DFT results

We ran r2SCAN on SrTaO3 (Imma) and found that its DOS at the Fermi level (SOC included) is 0.23 per eV per atom.
When orthorhombic AlTaO4 (Pbcn) is calculated with r2SCAN, the heat of formation is -3.21 eV per atom.